When Sr2GeF8 (space group C2/m) is calculated with G0W0+BSE, the electron–hole binding energy of the lowest direct excitonic state is 2.017 eV, the spectral position of the lowest-energy bright exciton is 7.847 eV and the BSE refractive index at 589 nm is 1.469.

When Na2TlSbO4 (space group I-42m) is calculated with HSE06+BSE, the electron–hole binding energy of the lowest direct excitonic state is 0.965 eV, the spectral position of the lowest-energy bright exciton is 2.822 eV and the BSE refractive index at 589 nm is 2.294.

We ran HSE06+BSE on SnGeO4 (space group I-4) and found that its electron–hole binding energy of the lowest direct excitonic state is 1.189 eV, its spectral position of the lowest-energy bright exciton is 3.738 eV and its BSE refractive index at 589 nm is 1.788.

We ran HSE06+BSE on Tl2ZnF4 (thallium zinc fluoride) (space group I4/mmm) (biaxially strained by +1% in the (001) plane) and found that its electron–hole binding energy of the lowest direct excitonic state is 0.608 eV, its threshold energy for strong absorption (10 per micrometer) is 4.315 eV, its reflectance R at λ = 589 nm is 11.69 % and its n at 589 nm is 2.039.

We ran HSE06+BSE on C6H5ClN2 (space group P-1) (at 2 GPa) and found that its electron–hole binding energy of the lowest direct excitonic state is 1.044 eV and its spectral position of the lowest-energy bright exciton is 2.576 eV.

We ran HSE06+BSE on Rb2NaInF6 (rubidium sodium indium fluoride) (space group I4/m) and found that its electron–hole binding energy of the lowest direct excitonic state is 2.135 eV, its spectral position of the lowest-energy bright exciton is 6.055 eV and its BSE refractive index at 589 nm is 1.522.

We ran HSE06+BSE on H4CdO2F2 (space group C2/m) and found that its electron–hole binding energy of the lowest direct excitonic state is 1.203 eV, its spectral position of the lowest-energy bright exciton is 4.585 eV and its BSE refractive index at 589 nm is 1.567.

We ran HSE06+BSE on AgTaCl6 (silver tantalum chloride) (space group R-3) and found that its electron–hole binding energy of the lowest direct excitonic state is 0.847 eV and its spectral position of the lowest-energy bright exciton is 2.711 eV.

When BeCN2 (space group I-42d) (+1.5% biaxial strain in the (001) plane) is calculated with HSE06+BSE, the electron–hole binding energy of the lowest direct excitonic state is 1.108 eV, the spectral position of the lowest-energy bright exciton is 5.009 eV and the BSE refractive index at 589 nm is 1.967.

We ran HSE06+BSE on α-Mg2C3 (at p = 3 GPa) and found that its electron–hole binding energy of the lowest direct excitonic state is 0.674 eV, its threshold energy for strong absorption (10 per micrometer) is 2.918 eV, its reflectance R at λ = 589 nm is 19.50 % and its n at 589 nm is 2.582.

When Si6H12N3OP (space group R3m) is calculated with HSE06+BSE, the electron–hole binding energy of the lowest direct excitonic state is 1.567 eV.

We ran HSE06+BSE on C2H6N10S2 (space group P-1) and found that its electron–hole binding energy of the lowest direct excitonic state is 1.342 eV and its spectral position of the lowest-energy bright exciton is 2.178 eV.

When BaAsPN4 (space group Cc) is calculated with HSE06+BSE, the electron–hole binding energy of the lowest direct excitonic state is 0.583 eV, the spectral position of the lowest-energy bright exciton is 3.421 eV and the BSE refractive index at 589 nm is 2.251.

When CsFeF6 (cesium iron fluoride) (space group R-3m) is calculated with G0W0+BSE, the electron–hole binding energy of the lowest direct excitonic state is 3.885 eV and the spectral position of the lowest-energy bright exciton is 3.269 eV.

We ran HSE06+BSE on YHgO6I (space group P312) and found that its electron–hole binding energy of the lowest direct excitonic state is 0.735 eV.

When MgTaVO2F8 (space group Cm) is calculated with G0W0+BSE, the electron–hole binding energy of the lowest direct excitonic state is 3.526 eV and the BSE refractive index at 589 nm is 1.484.

When C8H2Cl4O4 (space group C2/m) (at 3 GPa) is calculated with G0W0+BSE, the electron–hole binding energy of the lowest direct excitonic state is 1.577 eV, the spectral position of the lowest-energy bright exciton is 4.111 eV and the BSE refractive index at 589 nm is 1.909.

When C5N4 (space group R3c) (sheared by +4.5% between the [1-100] and [11-20] axes) is calculated with HSE06+BSE, the electron–hole binding energy of the lowest direct excitonic state is 3.265 eV, the spectral position of the lowest-energy bright exciton is 5.477 eV and the BSE refractive index at 589 nm is 1.666.

When Ba2LaTaO6 (space group R-3) (+2.4% uniaxial strain along [1-100]) is calculated with HSE06+BSE (remark: doubtful), the electron–hole binding energy of the lowest direct excitonic state is 0.625 eV and the BSE refractive index at 589 nm is 2.189.

When AgBC4N4 (space group P-43m) is calculated with G0W0+BSE, the electron–hole binding energy of the lowest direct excitonic state is 1.958 eV, the spectral position of the lowest-energy bright exciton is 6.236 eV, the threshold energy for strong absorption (10 per micrometer) is 6.065 eV, the reflectance R at λ = 589 nm is 4.346 % and the n at 589 nm is 1.527.

We ran HSE06+BSE on CaO2 (calcium oxide) (space group Immm) and found that its electron–hole binding energy of the lowest direct excitonic state is 2.100 eV.

We ran HSE06+BSE on Ta2O5 (tantalum oxide) (space group C2/m) (biaxially strained by -1.5% in the (010) plane) and found that its electron–hole binding energy of the lowest direct excitonic state is 0.735 eV, its spectral position of the lowest-energy bright exciton is 4.129 eV and its BSE refractive index at 589 nm is 2.076. As measured, unstrained Ta2O5 (phase not stated) has a refractive index of 2.27 (at 488 nm).

We ran HSE06+BSE on LiO (lithium oxide) (space group P4_2/mnm) (biaxially strained by -2% in the (001) plane) and found that its electron–hole binding energy of the lowest direct excitonic state is 3.852 eV and its spectral position of the lowest-energy bright exciton is 4.941 eV.